First-principles data

crystal; space group; theory; result
Mn4Ir2Pd4Si; P4/mmm; DFT-r2SCAN; "cell volume V (11 atoms) 159.7 Å³; volume per atom 14.52 Å³"
defect pyrochlore silver tantalate; -; DFT-r2SCAN; "unit cell volume (80 atoms) 1131 Å³; volume per atom 14.13 Å³"